Computed values

| crystal | space group | theory | result |
|---|---|---|---|
| Ca<sub>4</sub>RuZn | C2/c | r2SCAN | unscreened plasma energy of free electrons 2.63 eV; least unscreened plasma energy over polarisations 2.41 eV; lowest plasmon 9.57 eV; plasmonic quality −ε1/ε2 at 633 nm 0.78; sunlight absorbed by an opaque piece 37 %; daylight through a 10 nm film 40 % |
| Ra2MnPaO6 | I4/mmm | r2SCAN+U | electrons per atom (filled shells, Mn 3d) 4.9; band centre from the valence band top (filled shells, Mn 3d) -3.61 eV; electrons per atom (filled shells, Pa 6d) 1.8; band centre from the valence band top (filled shells, Pa 6d) -3.76 eV; electrons per atom (filled shells, Pa 5f) 1.6; band centre from the valence band top (filled shells, Pa 5f) -2.44 eV |
| Cu<sub>2</sub>Lu<sub>2</sub>O<sub>2</sub>SSe | P4mm | r2SCAN + spin-orbit coupling | valence spin splitting 0.00 meV; conduction spin splitting 0.00 meV |
| NpInPbCl6 | P-31c, trigonal | r2SCAN+U | other spins edge below the valence band top 0.91 eV; other spins edge above the conduction band bottom 0.39 eV |